## monoclinic TcCCl7 [Cc, No. 9]
r2SCAN+rVV10 results
total magnetic moment: 0.00 μB/formula unit

## rhombohedral CaTaN2 [R-3m, No. 166]
r2SCAN+rVV10 results
total magnetic moment: 0.00 μB/formula unit

## orthorhombic Zn3MoN4 [Pmn21, No. 31]
HSE06 results
total magnetic moment: 0.00 μB/formula unit

## tetragonal ZnGaAlHfN4 [I-4, No. 82]
HSE06 results
total magnetic moment: 0.00 μB/formula unit